Calculated properties

## TiVNi2Si4 (I4/mmm)
MACE-MPA-0 (machine-learned potential) results
unit cell volume (16 atoms): 194.5 Å³
volume per atom: 12.16 Å³

## Na$_5$AsSe$_4$Br$_2$ (#38)
r2SCAN+rVV10 results
unit-cell volume: 669.1 Å³
number of formula units Z: 2

## YMn2SiP (I4mm)
HSE results
remark: doubtful
unit cell volume: 168.2 Å³
number of formula units Z: 2

## Rh$_4$GaAl$_3$ (#123)
GGA-PBEsol results
conventional cell volume: 105.5 Å³
number of atoms in the cell: 8

## BOI (#31)
GGA-PBE results
unit cell volume: 618.7 Å³
number of formula units Z: 6
volume per atom: 34.37 Å³

## KHgAsO$_4$ (#82)
r²SCAN results
cell volume: 272.7 Å³
number of atoms in the cell: 14

## PbBiFeZrO$_6$ (#44)
MACE-MPA-0 (machine-learned potential) results
unit cell volume: 303.9 Å³
number of formula units Z: 2

## CsTlTiH$_6$ (#156)
GGA-PBEsol results
unit cell volume: 132.1 Å³
number of formula units Z: 1